Simulation summary

## MnNSbU in P4/nmm, no. 129
DFT (r2SCAN) results
ΔEf: -0.98 eV/atom

## Br4RbSb in Pnna, no. 52
r2SCAN+rVV10 results
volume per atom: 36.2 Å³/atom

## 6H-SiC in P63mc
DFT (PBE) results
static dielectric constant ε0: 10.5
expt.: static permittivity = 9.7 (6H)

## Au2Y in I4/mmm, no. 139
DFT (r2SCAN) results
mass density: 12.80 g/cm^3
energy relative to competing phases: -69 meV/atom
DOS at EF: 0.35 per eV per atom

## Cr2Ir2C in R-3m
DFT (r2SCAN) results
inverse absorption coefficient α⁻¹ at 30.4 nm from time-dependent density functional theory: 17.0 nm
inverse absorption coefficient α⁻¹ at 58.4 nm from time-dependent density functional theory: 3.9 nm
TDDFT reflectance at 30.4 nm: 1.51 %
TDDFT reflectance at 58.4 nm: 33.1 %

## NbTe4I in P-1
r2SCAN+D4 results
calculated electronic band gap: 0.47 eV

## KScTe2 in R-3m, no. 166
DFT (LDA) results
elastic stiffness c13: 22.63 GPa
elastic stiffness c33: 59.92 GPa
elastic stiffness c44: 25.62 GPa
νH: 0.243
longitudinal sound velocity vl (polycrystalline): 3.795 km/s
vt (polycrystal): 2.212 km/s

## Li2PtGa in F-43m
isotropic Eliashberg theory in PBEsol results
Tc (isotropic Migdal–Eliashberg): 0.3 K

## cubic InP in F-43m, no. 216
DFT (PBEsol) results
remark: doubtful
static dielectric constant ε0: 15.1
expt.: static permittivity = 12.4 (zincblende, 298 K)

## SrLuGaO4 in Pnma
DFT (r2SCAN) results
volume per atom: 15.3 Å³/atom

## F2IK2Na in P4/mmm, no. 123, compare: mixture
PBEsol against the same mixture results
PBEsol energy relative to the mixture of competing phases: 24 meV/atom

## AlHO2 in Pmn21, no. 31
PBE+D3(BJ) results
orientationally averaged effective hole mass (harmonic average): 1.132 m_e

## H5LiNi2Zr in P4/mmm, no. 123
DFT (PBEsol) results
mass density: 5.43 g/cm^3
DOS at EF: 0.18 per eV per atom

## Hg2Te3Zn in Imm2, no. 44
DFT (r2SCAN) results
volume per atom: 33.0 Å³/atom

## CdNa2SnTe4 in I-42m, no. 121
DFT (r2SCAN) results
mass density: 5.16 g/cm^3
energy relative to competing phases: 20 meV/atom

## Ba2NbO6Tl in C2/m, no. 12
hybrid DFT (HSE06) results
calculated smallest direct band-gap energy Eg,dir: 3.76 eV